Ni3Sr2F10 in C2/m by PBE+U → unit cell volume 770.4 Å³, number of atoms in the cell 60
Zn6WO8 in Fm-3m by DFT-PBE → conventional cell volume 689.7 Å³, number of atoms in the cell 60
Na2LiGaAs2 in Cmce by MACE-MPA-0 (machine-learned potential) → unit cell volume 1022 Å³, number of formula units Z 8
Hf3In4 in P4/mbm by DFT (r2SCAN) → unit cell volume 325.1 Å³, number of atoms in the cell 14
Sc3LuS4F4 in I4mm by PBE0+SOC → unit-cell volume 339.0 Å³, number of formula units Z 2, volume per atom 14.13 Å³
SnPb3SiSe7 in P63 by DFT (r2SCAN) → unit cell volume (Z = 2) 666.2 Å³
W3HfB4 in Pmm2 by PET-OMAD-S (machine-learned potential) → conventional cell volume (Z = 1) 86.01 Å³
Fe2Ge in P63/mmc by hybrid DFT (HSE06) (remark: doubtful) → volume of the unit cell (6 atoms) 81.22 Å³
hexagonal perovskite Ta4Ba5O15 by DFT (r2SCAN) → volume of the unit cell (Z = 1) 345.4 Å³, volume per atom 14.39 Å³
cubic PbCsCl3 by DFT (r2SCAN) → unit-cell volume (5 atoms) 180.5 Å³
RhWMoTi3 in I4/mmm by DFT (r2SCAN) → volume of the unit cell (24 atoms) 370.7 Å³
GaLiSe2 in I-42d by PET-MAD-S 1.6+D3(BJ) (machine-learned potential) → volume of the conventional unit cell (Z = 4) 365.9 Å³
RuMn in Imma by PET-OMat-S (machine-learned potential) → conventional cell volume (8 atoms) 106.9 Å³
PbAgNi2 in Fm-3m by DFT (LDA) → cell volume 228.8 Å³, number of atoms in the cell 16
MnNa2O2 in C2/c by PBE+U → unit cell volume (60 atoms) 844.2 Å³, volume per atom 14.07 Å³
MnNa2Cl4 in Pbam by r2SCAN+U+rVV10 → unit cell volume 309.1 Å³, number of atoms in the cell 14
Mo6SiGe in Pm-3 by DFT (r2SCAN) → cell volume V 118.8 Å³, number of atoms in the cell 8
GaS in Pnnm by DFT (r2SCAN) → volume of the unit cell 182.8 Å³, number of formula units Z 4, volume per atom 22.85 Å³
V in Im-3m by PW91 → cell volume 27.11 Å³, number of atoms in the cell 2, volume per atom 13.56 Å³
Sn3Ni2Ca2 in C2/m by DFT (r2SCAN) → volume of the unit cell (14 atoms) 300.4 Å³
BaYAlO4 in I4mm by DFT (r2SCAN) → cell volume 185.8 Å³, number of atoms in the cell 14
Lu2AsBi in P4/nmm by SOGGA11 → unit-cell volume 249.4 Å³, number of atoms in the cell 8, volume per atom 31.18 Å³
SnWS2Se2 in R3m by r2SCAN+D3(BJ) → unit-cell volume (hexagonal axes, Z = 3) 388.4 Å³, volume per atom 21.58 Å³
GeO2 in Pccn by DFT (r2SCAN) → unit cell volume 385.3 Å³, number of atoms in the cell 24
WTi5Al2 in P-4m2 by hybrid DFT (HSE06) (remark: doubtful) → unit cell volume (Z = 1) 131.9 Å³
PtW in P4/nmm by DFT-PBEsol → unit cell volume 61.22 Å³, number of formula units Z 2, volume per atom 15.31 Å³
NbBaKO4 in P4/nmm by DFT (r2SCAN) → cell volume 220.9 Å³, number of formula units Z 2
TiTa2 in P-3m1 by DFT (r2SCAN) → unit cell volume 53.25 Å³, number of formula units Z 1
InZn2Cu3Hf3Mg3 in Imm2 by hybrid DFT (HSE06) → volume of the conventional unit cell 418.5 Å³, number of atoms in the cell 24, volume per atom 17.44 Å³
Ti2Sb in I4/mmm by r2SCAN+rVV10 → volume of the unit cell (Z = 4) 225.8 Å³
Li2GeTe3 in Imm2 by DFT-PBEsol → unit cell volume (Z = 2) 354.6 Å³
Ga3LiSc2 in P3m1 by DFT (r2SCAN) → unit cell volume 106.8 Å³, number of atoms in the cell 6